Calculated properties

Ba₂CdO₃ (space group Pnma) | r²SCAN (remark: doubtful) | E_f: -2.33 eV per atom
Al₃PAs₂ (space group Immm) | MACE-MPA-0 (machine-learned potential) | bulk modulus K: 90 GPa
CuInS₂ (110)/SiGe (110) stack | r2SCAN+rVV10 | W_sep: 1.97 J/m^2 | shortest cross-interface distance d_min: 2.23 Å
Rb₄BiNp₃Te₈ (space group R3̄m) | r2SCAN+rVV10 | magnetic moment: 0.25 μB per atom
Mg₂Al₂Se₃Te₂ (space group P3̄m1) | vdW-DF | E_f: -1.03 eV per atom
Ag6ClF5 (space group C2/m) | r²SCAN (remark: elastically unstable) | second-order elastic constant C11: 61.0 GPa | second-order elastic constant C12: 57.0 GPa | second-order elastic constant C13: 57.8 GPa | second-order elastic constant C22: 88.6 GPa | second-order elastic constant C23: 73.4 GPa | second-order elastic constant C33: 78.1 GPa
CuMgGaTe₃ (space group Cm) | a fit to the RPA's screening (on r2SCAN's bands) | screening parameter: 1.14 Å⁻¹
KLi2NpI6 (space group R3) | r2SCAN+rVV10 shifted to the HSE06 gap | ordinary refractive index at 589 nm: 1.93 | n (E ∥ c, λ = 589 nm): 1.94
CuC₄P₃ (space group Ima2), in the unit cell of AgC₄P₃ | r2SCAN+D3(BJ) | avg. NN distance rNN: 1.579 Å | average distance from the Cu site to its 5 nearest neighbors: 2.467 Å
Li4MnFeO6 (space group C2) | r²SCAN | average manganese spin moment with its induced spin polarisation included: 2.92 μB | average iron spin moment with its induced spin polarisation included: 3.95 μB
BaIrRhO₆ (space group P312), under uniaxial strain of -1% in the [0001] direction | SevenNet-0 (machine-learned potential) | lowest zone-center optical phonon frequency (negative if imaginary): 83.19 cm⁻¹
Rb₃La₃HfTe₈ (space group R3̄m) | r2SCAN+rVV10 | number of 5s electrons per tellurium atom in filled states: 1.8 | occupied Te 5s band center relative to the valence band maximum: -9.86 eV | number of 5p electrons per tellurium atom in filled states: 4.7 | occupied Te 5p band center relative to the valence band maximum: -1.48 eV
AlPaVO6 (space group P312) | r²SCAN | calculated band gap Eg: 0.63 eV
Mo3RuCN (space group C2) | rev-vdW-DF2 | near-Fermi-level density of states (DOS, window half-width ≈ 0.4 eV): 0.670 states/eV per atom
MgSc₂Hf₃N₆ (space group C2/m) | r²SCAN | electric field gradient Vzz at Mg: 0.03 ×10²¹ V/m² | electric field gradient Vzz at Sc: 0.10 ×10²¹ V/m² | ηQ(Sc): 0.03 | magnitude of the Sc quadrupole coupling constant: 0.556 MHz | highest-frequency Sc NQR line: 0.119 MHz
α-Ca₃N₂ | G0W0@r2SCAN | calculated lowest direct QP bandgap (G0W0, before subtracting the exciton binding energy): 2.26 eV